DFT results

Task: estimate the DFT-r2SCAN result for In$_4$Sb$_3$Se (space group I$\bar{4}$2m, no. 121).
Answer: electron–phonon coupling constant λ 0.45, percentage of the electron-phonon coupling constant λ from the three lowest branches 41 %, superconducting T$_c$ 0.24 K, T$_c$ (anisotropic) 0.26 K, T$_c$^McMillan 0.30 K and T$_c$^AD 0.30 K

Q: What does r2SCAN+rVV10 give for the zircon-type GdVO$_4$(100)/zircon-type YVO$_4$(100) interface?
A: The interfacial work of separation is 1.58 J/m2, the shortest interatomic distance across the interface is 2.30 Å and the interfacial dipole is -0.08 eV.

Q: What does DFT-r2SCAN give for WCr$_3$B$_4$ (space group Pc, no. 7) (under biaxial strain of -1.2% in the (001) plane)?
A: The maximum first-shell W–neighbour separation r$_{max}$ is 2.329 Å and the ε$_⊥$ (normal to the (001) plane) is 0.735 %.

Q: What does DFT-HSE06 give for AuAgIn3Sn (space group Pmm2) (remark: without LO-TO splitting)?
A: The ω$_{max}$(Γ) is 145 cm⁻¹.

Q: What does r2SCAN+U give for TbMnO3 (space group Pnma)?
A: The hole effective density of states (Nv) at room temperature is 1.1e+20 cm^-3, the valence-band separation E$_{v1}$ − E$_{v2}$ within the VBM spin channel is 0.54 eV and the energy distance to the opposite-spin VBM is 1.71 eV.

Q: What does r2SCAN+rVV10 with HSE06 band edges give for orthorhombic RuSb$_2$(010) deposited on orthorhombic BaAu$_2$P$_4$(011)?
A: The VBO (RuSb$_2$ relative to BaAu$_2$P$_4$) is -0.12 eV and the CBO (RuSb$_2$ relative to BaAu$_2$P$_4$) is -0.37 eV.

Q: What does DFT (LDA) give for BeCdPH (space group P3m1, no. 156)?
A: The formation enthalpy is 0.0 eV atom⁻¹.

Task: estimate the r2SCAN shifted to the HSE06 gap result for LaCaNS (space group R3m, no. 160).
Answer: long-wavelength refractive index 2.41, ε$_{inf}$ 5.83, optical constant n at 589 nm 2.57, double refraction at long wavelengths 0.071, 589 nm birefringence 0.090 and constringence 11

Task: estimate the DFT-HSE06 result for NpFr$_3$F$_6$ (space group C2/m, no. 12).
Answer: calculated direct band gap 1.77 eV

Task: estimate the r2SCAN+rVV10 shifted to the HSE06 gap result for Ru$_4$H$_3$BC$_{12}$O$_{12}$ (space group Cm, no. 8).
Answer: refractive index along the b axis at 589 nm 2.07, n (E ∥ c, λ = 589 nm) 2.08 and refractive index at 589 nm normal to the bc plane 2.30

Task: estimate the DFT-PBEsol result for Ti$_2$S$_3$ (titanium(III) sulfide) (space group R$\bar{3}$c, no. 167) (in the V$_2$S$_3$ lattice).
Answer: electronic density of states near the Fermi level (within about 0.2 eV) 0.677 states/eV per atom

Q: What does DFT-r2SCAN give for Au$_3$Ge$_2$Si$_3$P$_6$ (space group I$\bar{4}$3m, no. 217)?
A: The V/N is 19 Å3/atom.

Q: What does DFT-r2SCAN give for BaSi$_6$ (space group Cmcm, no. 63)?
A: The shear modulus μ is 45.9 GPa, the modulus of elasticity in tension is 115 GPa, the Poisson ratio (ν) is 0.26, the ρ is 3.62 g/cm3, the bulk modulus under hydrostatic loading is 78.3 GPa and the A$_U$ is 0.89.

Q: What does PET-OMAD-S (machine-learned potential) give for Si3CSn2 (space group Imm2) (-1.5% biaxial strain in the (100) plane)?
A: The frequency of the lowest Γ-point optical mode (negative values denote imaginary frequencies) is 51.01 cm⁻¹.

Task: estimate the r2SCAN+rVV10 result for C$_7$H$_{13}$BF$_3$N (space group P2$_1$/m, no. 11).
Answer: V/N 8 Å3/atom

Task: estimate the DFT-r2SCAN result for Pd2Ag5 (space group C2/m).
Answer: elastic stiffness C46 0.0 GPa